Computed values

Compound; Symmetry; Theory; Result
monoclinic barium copper arsenide BaCu3As2; C2/m, #12; r²SCAN; "electric field gradient Vzz at Ba -4.76 ×10²¹ V/m²; quadrupole asymmetry parameter for barium 0.30; Ba quadrupolar coupling constant CQ (absolute value) 27.1 MHz; highest ν_NQR(Ba) 13.8 MHz"
tetragonal La5GaAl2 intermetallic; I4/mcm, #140; r²SCAN; "electric field gradient Vzz at Al -1.27 ×10²¹ V/m²; Al quadrupolar coupling constant CQ (absolute value) 4.52 MHz; highest ν_NQR(Al) 1.33 MHz"
trigonal CmSiBO5; P3_1, #144; r²SCAN; "electric field gradient Vzz at Si 4.09 ×10²¹ V/m²; quadrupole asymmetry parameter for silicon 0.97; electric field gradient Vzz at B 0.61 ×10²¹ V/m²; quadrupole asymmetry parameter for boron 0.83; B quadrupolar coupling constant CQ (absolute value) 0.596 MHz; highest ν_NQR(B) 0.330 MHz"
monoclinic barium silver tantalum sulfide BaAgTaS4; P2_1/m, #11; r²SCAN+rVV10; "electric field gradient Vzz at Ta -14.4 ×10²¹ V/m²; quadrupole asymmetry parameter for tantalum 0.11; Ta quadrupolar coupling constant CQ (absolute value) 1105 MHz; highest ν_NQR(Ta) 236 MHz"
monoclinic C12H14AgF6N6Sb; C2/c, #15; r²SCAN+rVV10; "electric field gradient Vzz at Ag -25.1 ×10²¹ V/m²; quadrupole asymmetry parameter for silver 0.18; electric field gradient Vzz at Sb 2.25 ×10²¹ V/m²; quadrupole asymmetry parameter for antimony 0.53; Sb quadrupolar coupling constant CQ (absolute value) 29.5 MHz; highest ν_NQR(Sb) 8.43 MHz"
triclinic actinium cobalt iron oxide Ac4Co3FeO12; P-1, #2; r²SCAN+U; "electric field gradient Vzz at Fe 2.15 ×10²¹ V/m²; quadrupole asymmetry parameter for iron 0.11"
orthorhombic H2I3Na; Cmc2_1, #36; r²SCAN+rVV10; "electric field gradient Vzz at Na 0.95 ×10²¹ V/m²; quadrupole asymmetry parameter for sodium 0.03; Na quadrupolar coupling constant CQ (absolute value) 2.39 MHz; highest ν_NQR(Na) 1.20 MHz; electric field gradient Vzz at H 1.36 ×10²¹ V/m²; quadrupole asymmetry parameter for hydrogen 0.01"
rhombohedral AgAsSe2; R-3m, #166; r²SCAN; "electric field gradient Vzz at Ag -1.01 ×10²¹ V/m²; quadrupole asymmetry parameter for silver 0.00; electric field gradient Vzz at As -0.158 ×10²¹ V/m²; quadrupole asymmetry parameter for arsenic 0.00; As quadrupolar coupling constant CQ (absolute value) 1.19 MHz; highest ν_NQR(As) 0.595 MHz"
rhombohedral hafnium tin carbide Hf5Sn2C3; R-3m, #166; r²SCAN; "electric field gradient Vzz at Sn -28.5 ×10²¹ V/m²; quadrupole asymmetry parameter for tin 0.00"
BaZn2AlSn; I4mm; r²SCAN; "electric field gradient Vzz at Ba 3.75 ×10²¹ V/m²; quadrupole asymmetry parameter for barium 0.00; Ba quadrupolar coupling constant CQ (absolute value) 21.4 MHz; highest ν_NQR(Ba) 10.7 MHz; electric field gradient Vzz at Zn -3.11 ×10²¹ V/m²; quadrupole asymmetry parameter for zinc 0.32"
C10H5Cl2NO2; P-1; r²SCAN+rVV10; "electric field gradient Vzz at N -7.68 ×10²¹ V/m²; quadrupole asymmetry parameter for nitrogen 0.05; N quadrupolar coupling constant CQ (absolute value) 3.79 MHz; highest ν_NQR(N) 2.90 MHz"
orthorhombic ScZrPdAu intermetallic; Pmm2, #25; r²SCAN; "electric field gradient Vzz at Sc -0.26 ×10²¹ V/m²; quadrupole asymmetry parameter for scandium 0.74; Sc quadrupolar coupling constant CQ (absolute value) 1.38 MHz; highest ν_NQR(Sc) 0.278 MHz; electric field gradient Vzz at Zr -1.10 ×10²¹ V/m²; quadrupole asymmetry parameter for zirconium 0.73"
cubic palladium scandium oxide Pd2Sc2O7; Fd-3m, #227; r²SCAN; "electric field gradient Vzz at Sc -3.32 ×10²¹ V/m²; quadrupole asymmetry parameter for scandium 0.00; Sc quadrupolar coupling constant CQ (absolute value) 17.7 MHz; highest ν_NQR(Sc) 3.78 MHz"
orthorhombic ClCs2ORb; Cmcm, #63; r²SCAN+rVV10; "electric field gradient Vzz at Cs 14.5 ×10²¹ V/m²; quadrupole asymmetry parameter for cesium 0.21; Cs quadrupolar coupling constant CQ (absolute value) 1.21 MHz; highest ν_NQR(Cs) 0.257 MHz; electric field gradient Vzz at Rb -13.0 ×10²¹ V/m²; quadrupole asymmetry parameter for rubidium 0.64"
triclinic C15H13ClI2N2O3; P-1, #2; r²SCAN+rVV10; "electric field gradient Vzz at Cl 35.3 ×10²¹ V/m²; quadrupole asymmetry parameter for chlorine 0.07; Cl quadrupolar coupling constant CQ (absolute value) 69.7 MHz; highest ν_NQR(Cl) 34.9 MHz"
tetragonal BaFSe2Sn; P4/nmm, #129; r²SCAN+rVV10; "electric field gradient Vzz at Ba 1.73 ×10²¹ V/m²; quadrupole asymmetry parameter for barium 0.00; Ba quadrupolar coupling constant CQ (absolute value) 9.88 MHz; highest ν_NQR(Ba) 4.94 MHz; electric field gradient Vzz at Sn -19.4 ×10²¹ V/m²; quadrupole asymmetry parameter for tin 0.00"